Computed values

DFT (r2SCAN) predicts that monoclinic Nb3O7F (Cm, #8) has a stiffness coefficient c46 of -0.8 GPa.
DFT (r2SCAN) gives orthorhombic HgBeS2 (Pna2_1, #33) a stiffness coefficient c11 of 115 GPa, a stiffness coefficient c12 of 55.7 GPa, a stiffness coefficient c13 of 41.6 GPa, a stiffness coefficient c22 of 127 GPa, a stiffness coefficient c23 of 49.1 GPa and a stiffness coefficient c33 of 152 GPa.
DFT (r2SCAN) predicts that orthorhombic YNiC2 (Amm2, #38) has a stiffness coefficient c44 of 140 GPa, a stiffness coefficient c55 of 93.0 GPa and a stiffness coefficient c66 of 85.2 GPa.